Cs₂Tl₂Sb in C2/c, 121Sb Mössbauer spectrum by r²SCAN+rVV10 => isomer shift at Sb nuclei (InSb standard) -0.42 mm/s, antimony nuclear quadrupole coupling e²Qq -6.49 mm/s, EFG tensor eigenvalue Vzz for Sb 14.8 ×10²¹ V/m², asymmetry parameter η of the Sb EFG tensor 0.94
Cs₃SbAt in C2/m, 121Sb Mössbauer spectrum by r²SCAN+rVV10 => isomer shift at Sb nuclei (InSb standard) 0.44 mm/s, antimony nuclear quadrupole coupling e²Qq -18.18 mm/s, EFG tensor eigenvalue Vzz for Sb 41.5 ×10²¹ V/m², asymmetry parameter η of the Sb EFG tensor 0.04
Zr4GeC2Sb in P-6m2, 121Sb Mössbauer spectrum by r2SCAN => isomer shift at Sb nuclei (InSb standard) 0.23 mm/s, antimony nuclear quadrupole coupling e²Qq 9.97 mm/s, EFG tensor eigenvalue Vzz for Sb -22.7 ×10²¹ V/m², asymmetry parameter η of the Sb EFG tensor 0.00
ZnUSbO₆ in P3̄1c, 121Sb Mössbauer spectrum by r2SCAN => isomer shift at Sb nuclei (InSb standard) 8.15 mm/s, antimony nuclear quadrupole coupling e²Qq -0.63 mm/s, EFG tensor eigenvalue Vzz for Sb 1.44 ×10²¹ V/m², asymmetry parameter η of the Sb EFG tensor 0.00
double perovskite Ba₂EuSbO₆, 121Sb Mössbauer spectrum by r2SCAN => isomer shift at Sb nuclei (InSb standard) 8.24 mm/s, antimony nuclear quadrupole coupling e²Qq 0.03 mm/s, EFG tensor eigenvalue Vzz for Sb -0.077 ×10²¹ V/m², asymmetry parameter η of the Sb EFG tensor 0.00
LaZnSbO in P4/nmm, 121Sb Mössbauer spectrum by r2SCAN => isomer shift at Sb nuclei (InSb standard) 0.89 mm/s, antimony nuclear quadrupole coupling e²Qq -1.04 mm/s, EFG tensor eigenvalue Vzz for Sb 2.38 ×10²¹ V/m², asymmetry parameter η of the Sb EFG tensor 0.00
Pd₅Sb in C2/m, 121Sb Mössbauer spectrum by r2SCAN => isomer shift at Sb nuclei (InSb standard) 1.49 mm/s, antimony nuclear quadrupole coupling e²Qq 1.77 mm/s, EFG tensor eigenvalue Vzz for Sb -4.04 ×10²¹ V/m², asymmetry parameter η of the Sb EFG tensor 0.26
Au₁₄InSb in Amm2, 121Sb Mössbauer spectrum by r2SCAN => isomer shift at Sb nuclei (InSb standard) -3.21 mm/s, antimony nuclear quadrupole coupling e²Qq -1.55 mm/s, EFG tensor eigenvalue Vzz for Sb 3.53 ×10²¹ V/m², asymmetry parameter η of the Sb EFG tensor 0.06